Simulation summary

We ran r2SCAN on Ag3Zn7Al (P3m1) and found that its energy above the ground-state hull is 84 meV atom⁻¹, its atomisation energy per atom is 2.00 eV atom⁻¹, its electronic DOS g(EF) is 0.26 per eV per atom, its bare linear specific-heat coefficient γb is 6.8 mJ/(mol K²) and its ρ_calc is 7.63 g/cm3.

When KRbCo4Se4 (Cmmm) is calculated with PBEsol+DMFT, the Sommerfeld coefficient is 79.01 mJ/(mol K²).

We ran PBEsol+DMFT on the (10-10) surface of RhAl6Ge2 (P-62m) (5.8 Å film) and found that its Sommerfeld coefficient is 8.676 mJ/(mol K²).

We ran PBEsol+DMFT on the (100) surface of TiMnSb (P4/nmm) (8.1 Å film) and found that its Sommerfeld coefficient is 16.659 mJ/(mol K²).